Formula; Symmetry; Case; Theory; Remark; Result
Ag2AuF6; #14; -; r2SCAN; -; current spin polarization -100 %
Ba2In2O5; C2/c; -; r2SCAN; has imaginary modes; "frequency of the highest phonon mode 666 cm^-1; maximum ω_LO(Γ) 666 cm^-1"
Ba6La2Ga4O15; #9; -; r2SCAN; -; "shortest Ga–O distance 1.81 angstrom; shortest La–O distance 2.39 angstrom; shortest Ba–O distance 2.55 angstrom"
Hf3NbB4; #38; -; r2SCAN; -; "plasma frequency ω_p 4.65 eV; r.m.s. Fermi speed 5.29 ×10⁵ m/s; ρ_0λ product 12.3 ×10⁻¹⁶ Ω m²; lowest plasma frequency ω_p 3.59 eV; maximum plasma energy ħω_p 6.18 eV; ρλ product along the best axis 7.10 ×10⁻¹⁶ Ω m²"
ordered CuTe0.5S0.5; #115; -; r2SCAN; -; "shortest Cu–S distance 2.23 angstrom; shortest Cu–Te distance 2.55 angstrom"
Np3(SH)S5; Cmc21; -; HSE06; -; calculated minimum direct energy gap 0.29 eV
Ti2RhAu; #123; -; r2SCAN; -; "electric field gradient V_zz at Ti 1.42 ×10²¹ V/m²; electric field gradient asymmetry η at the titanium nucleus 0.00; magnitude of the Ti quadrupole coupling constant 8.49 MHz; highest pure quadrupole resonance frequency of titanium 1.82 MHz; electric field gradient V_zz at Rh 5.86 ×10²¹ V/m²; electric field gradient asymmetry η at the rhodium nucleus 0.00"
TlPrMo2O8(100) surface; #126; top layer 2 O, then 2 O and TlPrMo2, from the bulk band edges; HSE06; 4f levels left out; surface ionization potential (IP) 8.06 eV
TiRhPt3; #12; -; r2SCAN; -; DOS at E_F 0.86 per eV per atom
Y2Bi2O7; P21; -; r2SCAN; -; K 108 GPa
baddeleyite-type TiO2; #14; biaxial ε_∥ = -1.5%, (001) plane; r2SCAN; -; lowest Γ-point phonon frequency excluding acoustic modes (imaginary reported as negative) 130.1 cm^-1
FeB-type ZrGe; -; 300 K; r2SCAN; -; "median free path ℓ of the phonons that carry heat 33 nm; median v_g of heat-carrying phonons 2.6 km/s; median heat-carrier lifetime 12 ps"